Ba2YNbO6 in Fm-3m (+1% uniaxial strain along [111]) was studied in WC (remark: doubtful), where its hole mass (harmonic mean over directions) equals 1.380 m_e. BeS$_{2}$Zn in I-42d was studied in DFT (PBEsol), where its hole mass (harmonic mean over directions) equals 0.589 m_e, its shear modulus (Hill average) equals 47.93 GPa, its Young's modulus (Hill average) equals 121.7 GPa, its elastic constant C11 equals 133.0 GPa and its elastic constant C12 equals 67.66 GPa. Within DFT (r2SCAN), Se$_{2}$TiTl in C2/c (remark: doubtful) is found to have a hole mass (harmonic mean over directions) of 4.158 m_e. AsO$_{6}$PbSbSr in F-43m was studied in DFT (LDA) (remark: doubtful), where its hole mass (harmonic mean over directions) equals 0.705 m_e. Within GAM, delafossite silver indium oxide in R-3m ((11-20) biaxial strain, ε$_{∥}$ = -3%, ε$_{⊥}$ = 0) (remark: doubtful) is found to have a hole mass (harmonic mean over directions) of 1.472 m_e. Within AM05, rubidium tetrachloropalladate (Rb$_{2}$PdCl$_{4}$) in P4/mmm (remark: doubtful) is found to have a hole mass (harmonic mean over directions) of 5.046 m_e. AlGeRe in P4/nmm was studied in LAK (remark: doubtful), where its hole mass (harmonic mean over directions) equals 0.246 m_e. Lu$_{2}$NbO$_{8}$P in P-42m was studied in DFT (LDA) (remark: doubtful), where its hole mass (harmonic mean over directions) equals 2.373 m_e. Within SG4, Se$_{4}$SnZn$_{2}$ in I-42m is found to have a hole mass (harmonic mean over directions) of 0.246 m_e. Within DFT (r2SCAN), Ag$_{3}$CuFr$_{2}$Rb$_{2}$Te$_{4}$ in Cm is found to have a hole mass (harmonic mean over directions) of 0.183 m_e, a highest zone-centre vibration of the computed cell of 155.9 cm⁻¹ and an energy of mixing from FrRbAg2Te2 and FrRbCu2Te2 in the P-3m1 structure of 10.03 meV/atom. barium azide (BaN$_{6}$) in Fddd was studied in r2SCAN+D3(BJ), where its hole mass (harmonic mean over directions) equals 5.186 m_e. Within DFT (LDA), C$_{18}$H$_{12}$ in C2/c (P = 1.5 GPa) is found to have a hole mass (harmonic mean over directions) of 1.705 m_e. Within r2SCAN+rVV10, HfSnS4 in C2/c is found to have a hole mass (harmonic mean over directions) of 0.998 m_e. CdS$_{6}$Zn$_{5}$ in R3 (uniaxially strained by +1.5% along [11-20]) was studied in DFT (r2SCAN), where its hole mass (harmonic mean over directions) equals 0.502 m_e, its energy relative to the unstrained cell equals 1.166 meV/atom and its uniaxial stress, positive in tension equals 1.297 GPa. Within HSE06+D3, N2O in Pnma (at 4 GPa) (remark: doubtful) is found to have a hole mass (harmonic mean over directions) of 3.090 m_e. Ca$_{2}$S$_{3}$Se$_{3}$Sn$_{4}$ in P2/m was studied in HLE17, where its hole mass (harmonic mean over directions) equals 0.243 m_e. Within mBEEF, SrWO4 in P2/c (-1.5% uniaxial strain along [001]) is found to have a hole mass (harmonic mean over directions) of 1.918 m_e. InGaAl8As4P6 in Pm was studied in DFT (PBEsol), where its hole mass (harmonic mean over directions) equals 0.272 m_e. I$_{4}$SSeSr$_{4}$ in C2/m was studied in r2SCAN+D3(BJ), where its hole mass (harmonic mean over directions) equals 0.763 m_e, its shear modulus (Hill average) equals 9.95 GPa, its Young's modulus (Hill average) equals 25.26 GPa, its energy of mixing from Sr2SI2 and Sr2SeI2 in the P-3m1 structure equals 2.064 meV/atom and its Poisson's ratio (Hill average) equals 0.269. AlAsIn$_{3}$Sb$_{3}$ in Cm was studied in DFT (r2SCAN), where its hole mass (harmonic mean over directions) equals 0.079 m_e. CdMnSe$_{2}$ in Cm was studied in DFT (LDA) (remark: doubtful), where its hole mass (harmonic mean over directions) equals 0.673 m_e. caesium dichlorobromide (CsBrCl$_{2}$) in R-3m was studied in DFT (LDA), where its hole mass (harmonic mean over directions) equals 1.565 m_e, its shear modulus (Hill average) equals 9.42 GPa, its Young's modulus (Hill average) equals 24.36 GPa, its elastic constant C11 equals 34.84 GPa and its elastic constant C12 equals 14.48 GPa. As$_{2}$CdLi$_{2}$Mg in P-4m2 was studied in DFT (r2SCAN), where its hole mass (harmonic mean over directions) equals 0.230 m_e, its shear modulus (Hill average) equals 37.22 GPa, its Young's modulus (Hill average) equals 90.05 GPa, its elastic constant C11 equals 103.4 GPa and its elastic constant C12 equals 23.79 GPa. Within rev-vdW-DF2, AlBr$_{6}$GaPb in R3 is found to have a hole mass (harmonic mean over directions) of 1.223 m_e.